Simulation summary

Formula, Space group, Case, Functional, Remark, Result
Rb3Hg4Bi2, C2/m, -, DFT-PBEsol, -, V/N 37.1 Å3/atom
AuHfN, I4/mmm, "(100) surface, 7.7 Å thick layer", optB88-vdW, doubtful, average DOS within approximately ±0.2 eV of the Fermi level 0.369 states/eV per atom
BiBr6KNi, P312, -, r²SCAN+U+rVV10 shifted to the HSE06 gap, -, "E_onset (direct absorption, α = 1/μm) 3.85 eV; computed onset energy in excess of the band gap Eg 0.38 eV; E_onset (direct absorption, α = 10/μm) 4.62 eV; direct optical absorption coefficient α at λ = 589 nm 0.00 per μm; theoretical maximum power conversion efficiency of a 0.5 μm thick solar cell from direct absorption 0.5 %"
Ba4SnTe5, I4/mmm, -, r²SCAN+rVV10, -, stiffness coefficient c11 58.8 GPa; stiffness coefficient c12 34.6 GPa; stiffness coefficient c13 8.7 GPa; stiffness coefficient c33 83.5 GPa; stiffness coefficient c44 10.4 GPa; stiffness coefficient c66 38.4 GPa
Bi3MnRh, Cmmm, -, r²SCAN+rVV10, -, V/N 25.0 Å3/atom
Al3Hg3O2SSb3, Cm, -, DFT-r2SCAN, -, mass density 5.696 g/cm^3; mean distance to the closest neighbouring atom 2.153 Å; lattice parameter a 7.586 Å; unit-cell parameter b 13.01 Å; cell parameter along the c axis 6.819 Å; β (conventional cell) 105.5 deg
Fe8Hf3Ta, R3m, -, DFT-r2SCAN, -, density of electronic states at εF 0.50 per eV per atom
AgAl9CuPt, P4mm, "neutral interstitial C atom, 48-atom supercell, elemental reference states", DFT-r2SCAN, doubtful, E_f 1.22 eV
CaPdAl5, P4/mmm, -, DFT-r2SCAN, -, resistivity–mean free path product along the worst axis 25.0 ×10⁻¹⁶ Ω m²
2H-MoSe2, -, interstitial Se, r²SCAN+rVV10 with HSE06 band edges, further charges may be stable, "zero-phonon transition energy for hole capture by the q = -2 defect 1.14 eV; lattice reorganization energy λ (h⁺ capture, initial q = -2) 0.11 eV; average phonon energy ⟨ħω⟩ for hole trapping at a defect of charge -2 14 meV; lower limit of the Huang-Rhys parameter for hole capture at q = -2 7.8; classical activation barrier to radiationless hole capture at a centre of charge -2 2.45 eV; luminescence peak if a centre of charge -2 captures a hole radiatively 1.03 eV"
Cu2MgZr, Fm-3m, -, DFT-r2SCAN, -, density of electronic states at εF 0.39 per eV per atom
ZnAg2TiS4, I-4, -, DFT-r2SCAN, -, hole effective mass (harmonic mean over directions) 1.069 m_0
Fe4Hf3P4, Immm, -, r²SCAN with spin–orbit coupling, -, spin contribution to the magnetization 0.60 T
AlHf2W, P4/mmm, -, DFT-r2SCAN, -, N(EF) with SOC 0.48 per eV per atom; cohesive energy including spin-orbit coupling 6.04 eV/atom
ZnAlSbTe, Pmm2, -, r²SCAN+rVV10, -, mass density 4.94 g/cm^3; ΔE vs. competing phases 45 meV atom⁻¹; cohesive energy (E_coh) 3.02 eV/atom
BaGe2Ru2Sr, P4mm, -, DFT-r2SCAN, -, number of electrons in occupied 4p states per Ge atom 3.1; centroid of the occupied Ge 4p PDOS (EF = 0) -2.90 eV
cubic O3Sc2, Ia-3, complex formed by an interstitial H atom and an interstitial H atom, DFT-HSE06, shallow levels aren't counted, maximum stable charge 2 e; minimum stable defect charge q -2 e
MgP4Rh6, P-6m2, -, DFT-r2SCAN, "metallic, and in good metals electrons carry most of the heat", Wiedemann–Franz estimate of κe at T = 300 K 7.2 W/(m K); ratio of bulk to shear moduli (K/G) 3.83; longitudinal sound velocity vL 5.96 km/s; transverse sound velocity 2.62 km/s; average sound speed v_avg 2.96 km/s; T_Debye 368 K; minimal lattice thermal conductivity (k_min) 1.1 W/(m K)
P6Re3Sb2W, Cm, -, SevenNet-l3i5 (machine-learned potential), doubtful: it relaxed to a cell whose proportions differ from the given one's by over 8%, lowest zone-centre optic mode frequency (negative when imaginary) 51.28 1/cm
In3NO3, Ima2, -, DFT-r2SCAN, -, αs (opaque sample) 84 %; visible light transmittance of a 10 nm film 85 %; spectral width of the hyperbolic regime 0.00 eV; ⟨ε2^inter⟩ (800–2500 nm) 0.77
YbMoO4Cl, P-1, at 300 K, DFT-r2SCAN, -, phonon thermal conductivity 2.6 W/(m K); lattice thermal conductivity κ_pure of isotopically pure material 2.6 W/(m K); phonon thermal conductivity κph in grains of size 100 nm 2.0 W/(m K); lattice thermal diffusivity 1.3 mm²/s; volumetric heat capacity at constant volume 1.94 MJ/(m³ K); anharmonic phonon linewidth as a percentage of phonon frequency (weighted by heat capacity) 2.9
CrSe8Te3, P-3m1, -, PBEsol+SOC, -, magnetic moment per atom 0.17 μB/atom
O3PbTi, P2/c, -, DFT-r2SCAN, -, stiffness coefficient c11 93.2 GPa; stiffness coefficient c12 40.7 GPa; stiffness coefficient c13 40.5 GPa; stiffness coefficient c22 55.0 GPa; stiffness coefficient c23 18.5 GPa; stiffness coefficient c33 125 GPa
orthorhombic GdO3V, -, -, r²SCAN+U, -, mass-specific heat capacity at 300 K 0.386 J/g·K